ScInO3 (Pnma)
functional: r2SCAN
cell volume V (Z = 4): 238.9 Å³

Li3MgH5 (P4/mbm)
functional: r2SCAN
conventional cell volume (Z = 2): 178.6 Å³
volume per atom: 9.920 Å³

TiCoAgAl (P4mm)
functional: WC
unit cell volume: 56.44 Å³
number of formula units Z: 1

SnSb3 (Pmm2)
functional: revTPSS
remark: doubtful: it relaxed to a cell whose proportions differ from the given one's by over 8%
conventional cell volume: 114.4 Å³
number of atoms in the cell: 4